First-principles data

- Ti<sub>2</sub>La<sub>2</sub>O<sub>5</sub>Te<sub>2</sub> (space group I4/mmm, #139): r2SCAN total spin moment per formula unit 0.00 μB
- TcFeCa<sub>2</sub>O<sub>6</sub> (space group R-3, #148): r2SCAN+U total spin moment per formula unit 3.0 μB
- FeNb<sub>8</sub> (space group R-3, #148): r2SCAN+rVV10 total spin moment per formula unit 0.00 μB
- CdHgTi<sub>3</sub> (space group I4mm, #107): PBEsol total spin moment per formula unit 0.00 μB
- AlFe<sub>2</sub> (space group I4/mmm, #139): r2SCAN total spin moment per formula unit 4.90 μB
- NiFe<sub>7</sub> (space group P-6m2, #187): LAK (remark: another spin order may be lower) total spin moment per formula unit 19.19 μB
- FeNa<sub>4</sub>O<sub>2</sub>Cl<sub>3</sub> (space group P2/m, #10): r2SCAN+U total spin moment per formula unit 0.00 μB
- K2LiNbO4 (space group Amm2): r2SCAN total spin moment per formula unit 0.00 μB
- PtTmSb (space group F-43m, #216): LDA (remark: other calculations of this phase find no net moment) total spin moment per formula unit 1.55 μB
- cochromite (cobalt chromite): PBEsol total spin moment per formula unit 0.00 μB
- MoY<sub>2</sub>Li<sub>2</sub>O<sub>5</sub> (space group C2/c, #15): r2SCAN+U total spin moment per formula unit 0.00 μB
- Ni<sub>3</sub>Pt<sub>2</sub>Co<sub>2</sub> (space group Cm, #8): LDA (remark: another spin order may be lower) total spin moment per formula unit 6.18 μB
- CoPd5 (space group Cmmm): PBEsol total spin moment per formula unit 3.76 μB
- CaZnF4 (space group I41/a): r2SCAN+rVV10 total spin moment per formula unit 0.00 μB
- Ni<sub>3</sub>Co<sub>3</sub>Fe (space group R3m, #160): r2SCAN total spin moment per formula unit 10.4 μB
- TlBa<sub>3</sub>N (space group Pnma, #62): r2SCAN total spin moment per formula unit 0.00 μB
- iodine trichloride (ICl<sub>3</sub>) (space group P-1, #2): r2SCAN+D4 total spin moment per formula unit 0.00 μB
- Cs<sub>3</sub>VO<sub>8</sub>C (space group Cm, #8): r2SCAN total spin moment per formula unit 0.00 μB
- IrPrCl (space group P-3m1, #164): r2SCAN+rVV10 (remark: 4f moments left out) total spin moment per formula unit 0.00 μB
- VMgO<sub>3</sub> (space group Cmcm, #63): r2SCAN+rVV10 (remark: other calculations of this phase find no net moment) total spin moment per formula unit 1.0 μB
- Mn2PbBi (space group Amm2): PBE total spin moment per formula unit 0.01 μB
- strontium titanate (SrTiO<sub>3</sub>) (space group R-3, #148): r2SCANh total spin moment per formula unit 0.00 μB
- GaMnHfC (space group P-6m2, #187): TM (remark: another spin order may be lower) total spin moment per formula unit 1.41 μB
- Pt<sub>3</sub>Pu<sub>2</sub> (space group Fdd2, #43): r2SCAN total spin moment per formula unit 10.31 μB